- tetragonal PbTiO3 (P4mm): PET-OMat-S (machine-learned potential) (remark: doubtful: it relaxed to a cell whose proportions differ from the given one's by over 8%) volume of the unit cell (Z = 1) 70.09 Å³, volume per atom 14.02 Å³